DFT results

compound  space group  theory  remark  result
Co2Ni3Al3  Amm2  GGA-PBEsol  -  unit-cell volume (Z = 2) 179.6 Å³
Li2MgI4  P-1  GGA-PBEsol  -  unit-cell volume 411.5 Å³; number of atoms in the cell 14
NbCrSn4  F222  r²SCAN  -  unit-cell volume (Z = 8) 1053 Å³; volume per atom 21.94 Å³
Y3ScS2Cl4  P3m1  r²SCAN+rVV10  -  unit-cell volume 230.6 Å³; number of formula units Z 1; volume per atom 23.06 Å³
K4ZnAs2  R-3m  r²SCAN+rVV10  -  unit-cell volume (hexagonal axes) 748.6 Å³; number of atoms in the cell 21
Ba3Rh4Sn16  I4/mmm  r²SCAN  -  unit-cell volume 1255 Å³; number of formula units Z 2
CaMgRu2O6  P312  DFT-LDA  not the ground state; doubtful  unit-cell volume (Z = 1) 115.9 Å³
Fe2VSe3  P21/m  r²SCAN+rVV10  -  unit-cell volume 242.2 Å³; number of atoms in the cell 12